[DFT (r2SCAN)] FeCo2RhN (P4/mmm): DOS at the Fermi level = 0.60 per eV per atom
[PET-OMat-S (machine-learned potential)] B20 RuGe, [001] axis strained uniaxially by +0.75%: strain energy = 0.350 meV/atom, tension-positive uniaxial stress = 0.961 GPa
[r2SCAN with HSE06 band edges] ordered In1.5Ga0.5O3 (R-3), F incorporated on the O sublattice, on the 18f position with (x, y, z) = (0.02, 0.2, 0.4): (+/0) CTL above the VBM = 2.97 eV, (+/0) CTL below the CBM = 0.02 eV
[DFT (r2SCAN)] YbMo2Al4 (101) (I4/mmm), terminated by a half-occupied layer of Yb, with Mo beneath: Yb surface-atom displacement along the outward normal, referenced to the slab center = -0.05 Å
[DFT (r2SCAN)] KNaSnF6 (Pna21) (remark: signs depend on the cell's orientation): piezoelectric stress constant (e15) = 0.07 C m⁻², piezoelectric stress constant (e24) = -0.01 C m⁻², piezoelectric stress constant (e31) = 0.18 C m⁻², piezoelectric stress constant (e32) = 0.01 C m⁻², piezoelectric stress constant (e33) = 0.06 C m⁻²
[r2SCAN+rVV10] Sr2CuO2Br2 (I4/mmm), 600 K: median mean free path of heat-carrying phonons = 6.2 nm, median velocity of the phonons responsible for heat conduction = 2.3 km/s, median relaxation time τ of the heat carriers = 2.7 ps
[DFT (r2SCAN)] AgAu6Al2 (C2/m): ρλ figure of merit along the worst transport axis = 15.6 ×10⁻¹⁶ Ω m²
[DFT (r2SCAN)] PuRhIrGe2 (I-4m2): Vzz(Ge) = 4.76 ×10²¹ V/m², asymmetry parameter of the electric field gradient at Ge = 0.34, absolute value of eQV_zz/h at the germanium nucleus = 22.6 MHz, highest ν_NQR(Ge) = 3.73 MHz
[DFT (r2SCAN)] Ti2Co2GeTe (001) (P-4m2), treated as non-magnetic (remark: may be polar): E_surf = 2.00 J m-2
[DFT (r2SCAN)] KAlTe2 (C2/c): calculated min. direct gap = 2.695 eV
[r2SCAN+D3(BJ)] SnZr2S2Se4 (C2), lattice fixed to that of SnPt2S2Se4: nearest-neighbor distance averaged over all atoms = 2.596 Å, mean distance d_avg of the 6 nearest atoms from the Zr site = 2.625 Å
[DFT (PBEsol)] Al3Cu2Ni (Imma): D(E) averaged from about 0.4 eV below to about 0.4 eV above EF = 0.294 states/eV per atom, Voigt–Reuss–Hill shear modulus = 70.80 GPa, VRH-averaged elastic modulus E = 178.6 GPa, highest zone-center phonon frequency of the computed cell = 373.0 cm⁻¹, ΔE_mix vs. P6/mmm AlCu and P6/mmm AlNi = -15.92 meV/atom, polycrystalline Poisson's ratio ν (Hill average) = 0.262
[DFT (r2SCAN)] Pt2Pd3Zn2 (100) (C2/m), d_slab = 13.1 Å: nearest-neighbor distance averaged over all atoms = 2.620 Å, film thickness t from the outermost nuclear positions = 12.27 Å, closest atom–atom distance = 2.596 Å
[WC] BaScLiTe3 (P21/m): average electron effective mass = 0.53 m_e
[r2SCAN with HSE06 band edges] SrLaGaO4 (I4mm), interstitial H atom: (+/-) CTL above the VBM = 3.36 eV, (+/-) CTL below the CBM = 1.43 eV
[r2SCAN+rVV10] Pmmn Cu3Al(100) on P63mc AlN(10-10) (remark: this method failed a lab check: work of separation): separation work = 2.26 J m-2
[DFT (r2SCAN)] LaAuGe (P-6m2), (11-20) surface, 4.4 Å film: nearest-neighbor distance averaged over all atoms = 2.762 Å, film thickness t from the outermost nuclear positions = 2.279 Å, closest atom–atom distance = 2.585 Å
[r2SCAN+U] Ba4CoNbO8 (110) (Cmmm), terminated by a half-occupied layer of Co, with BaO beneath, from the bulk band edges: CBM depth below vacuum = 2.21 eV
[r2SCAN shifted to the HSE06 gap] CaGe3Se4 (Pm): index of refraction at 589 nm for light polarized 45° from the c-axis = 4.08, n(589 nm) at 44° from the a axis = 4.36, refractive index along the b axis at 589 nm = 4.78
[MACE-MPA-0 (machine-learned potential)] In2Al2AsSb3 (11-20) (P3m1), d_slab = 4.4 Å: E_surf = 0.38 J m-2
[DFT (r2SCAN)] Ba5Mg4Zn4 (I4/m): absolute value of eQV_zz/h at the zinc nucleus = 11.3 MHz, highest ν_NQR(Zn) = 3.34 MHz
[hybrid DFT (HSE06)] Zn3SnO (Pm-3m): lowest optical phonon frequency at Γ (imaginary shown as negative) = -118.7 cm⁻¹
[DFT (r2SCAN)] USbS (P4/nmm): saturation magnetic polarisation Js = 0.44 T, Fermi-level spin polarization = 73 %
[r2SCAN+rVV10] NaZn(OH)3·3H2O (P-1): shear modulus μ = 11.4 GPa, E-modulus = 30.6 GPa, Poisson's ratio (μ) = 0.34, theoretical density = 2.27 g/cm^3, inverse volume compressibility = 29.6 GPa, universal anisotropy index A^U = 1.2
[r2SCAN+rVV10, against HSE06's band edges] ordered Sb2Se2.25S0.75 (P-1), Fe incorporated on the Sb sublattice: donor depth below Ec = 1.37 eV, acceptor ionization energy ΔEA from the valence band edge = 0.95 eV, deepest defect transition level, from the nearer of the VBM and CBM = 0.54 eV
[DFT (r2SCAN)] Ba2SiS4 (Ama2): lowest optical phonon frequency at Γ (imaginary shown as negative) = 37.29 cm⁻¹
[DFT (r2SCAN)] ScRh4ZnIn2 (P4/mmm): ρλ figure of merit along the worst transport axis = 28.3 ×10⁻¹⁶ Ω m²
[DFT (r2SCAN)] Nb3Ni20B6 (Fm-3m): perceptual lightness L* = 81, redness (a*) = 3, b* = 2, chroma C* = 3
[r2SCAN, with independent particles] RbAu4Sn4 (P42/nmc): k_film(248 nm) = 1.76, real part of the film's complex refractive index at 248 nm = 1.00
[r2SCAN+rVV10] Ca3Ni (Cmcm): perceptual lightness L* = 85, redness (a*) = 0.00, b* = 5, chroma C* = 5
[DFT (r2SCAN)] triclinic Sn2P2O7: average QTAIM atomic volume of Sn = 25.7 Å3, average QTAIM atomic volume of P = 2.9 Å3, average QTAIM atomic volume of O = 16.5 Å3
[DFT (r2SCAN)] LaSc2Ag2Sn2 (R-3m): R(450 nm) = 47 %, R(550 nm) = 49 %, R(633 nm) = 50 %, R(650 nm) = 49 %